Calculated properties

HfTl2Cl6 [Fm-3m, no. 225] was studied in r2SCAN+rVV10 shifted to the HSE06 gap, where its onset of direct absorption at 10 per μm equals 5.59 eV, its direct absorption at 589 nm equals 0.00 per μm and its efficiency of an ideal solar cell 0.5 μm thick by direct absorption equals 0.0 %.